Simulation summary

r2SCAN+rVV10 gives hexagonal Zr10Sn3Bi3 in P-62m a unit cell volume of 368.5 Å³, a number of formula units Z of 1 and a volume per atom of 23.03 Å³.
r²SCAN predicts that V2CAs in P63/mmc has a unit cell volume of 94.16 Å³, a number of atoms in the cell of 8 and a volume per atom of 11.77 Å³.
PBE gives monoclinic LiBaInP2 in C2/c a unit cell volume (Z = 8) of 1008 Å³.
HSE06 predicts that cubic Co3Si in Pm-3m has a unit cell volume of 46.19 Å³ and a number of formula units Z of 1.
r²SCAN gives hexagonal LuTa2B6 in P6/mmm a unit cell volume (9 atoms) of 85.95 Å³.
r2SCAN+rVV10 gives chalcopyrite lithium selenogallate a unit cell volume (16 atoms) of 367.7 Å³ and a volume per atom of 22.98 Å³.
r2SCAN+U+rVV10 gives orthorhombic CoMoTeO6 in P21212 a unit cell volume of 231.1 Å³ and a number of formula units Z of 2.
PET-OMat-S (machine-learned potential) predicts that orthorhombic MnIrSi in Pnma has a unit cell volume (Z = 4) of 168.3 Å³.
PET-OMat-S (machine-learned potential) gives rhombohedral CuInSSe in R3m a unit cell volume (hexagonal axes) of 231.8 Å³ and a number of atoms in the cell of 12.
LDA gives trigonal NaAgLiRhH6 in P3m1 a unit cell volume of 108.4 Å³, a number of formula units Z of 1 and a volume per atom of 10.84 Å³.
PBE+D3(BJ) predicts that alpha-BeCl2 in Ibam has a unit cell volume (12 atoms) of 265.2 Å³.
r²SCAN predicts that Y2SnN in R-3m has a unit cell volume (hexagonal axes, 12 atoms) of 249.4 Å³.
r²SCAN predicts that tetragonal Li3AgTe2 in I-42d has a unit cell volume of 561.1 Å³, a number of atoms in the cell of 24 and a volume per atom of 23.38 Å³.
r2SCAN0 predicts that orthorhombic K2HfO3 in Cmc21 has a unit cell volume (Z = 4) of 493.7 Å³ and a volume per atom of 20.57 Å³.
r²SCAN gives monoclinic BeCu2GeTe2Se2 in C2 a unit cell volume of 366.2 Å³, a number of formula units Z of 2 and a volume per atom of 22.89 Å³.
PET-OMAD-S (machine-learned potential) predicts that tetragonal GaBP2 in P-4m2 has a unit cell volume (Z = 1) of 61.65 Å³.
OFR2 predicts that orthorhombic Ba2Au3Ga in Pmm2 has a unit cell volume (6 atoms) of 162.8 Å³.
PET-OMAD-S (machine-learned potential) predicts that cubic Ag3AsSe4 in P-43m has a unit cell volume (8 atoms) of 202.0 Å³ and a volume per atom of 25.25 Å³.
r²SCAN gives Li4Ga3H12(BH4) in Cm a unit cell volume (Z = 2) of 500.2 Å³.
r²SCAN predicts that Ge4Sn in I-4m2 has a unit cell volume of 503.4 Å³ and a number of formula units Z of 4.
HSE06 predicts that Zr4TiGa in P4/mmm has a unit cell volume of 125.4 Å³ and a number of formula units Z of 1.
PBE gives AgCuSn in I4/mmm a unit cell volume of 228.4 Å³ and a number of atoms in the cell of 12.
r²SCAN gives SmCsSe2 in R-3m a unit cell volume (hexagonal axes, Z = 3) of 416.1 Å³.
r²SCAN gives orthorhombic Na3Au5S4 in Ccce a unit cell volume (Z = 8) of 2219 Å³.
r2SCAN+U gives Ni3MoO6 in C2 a unit cell volume (Z = 2) of 215.8 Å³.
r2SCAN+rVV10 gives BaAgSn in P63/mmc a unit cell volume of 193.7 Å³ and a number of atoms in the cell of 6.
SevenNet-l3i5 (machine-learned potential) gives trigonal NbVMo in P3m1 a unit cell volume (Z = 1) of 47.09 Å³.
r2SCAN+rVV10 predicts that triclinic Cs3Ag3F13 in P-1 has a unit cell volume (19 atoms) of 342.0 Å³ and a volume per atom of 18.00 Å³.
r2SCAN+rVV10 gives Re3SiAs6 in I4/mmm a unit cell volume of 658.8 Å³ and a number of atoms in the cell of 40.
MACE-MPA-0 (machine-learned potential) predicts that monoclinic ordered Sn0.25Si0.5Ge0.25O2 in C2 has a unit cell volume (24 atoms) of 402.2 Å³ and a volume per atom of 16.76 Å³.
r2SCAN+rVV10 gives CsAgBr2 in Cmcm a unit cell volume (Z = 4) of 528.3 Å³.
r²SCAN predicts that monoclinic KIrTeSe in C2/m has a unit cell volume of 407.8 Å³, a number of atoms in the cell of 16 and a volume per atom of 25.48 Å³.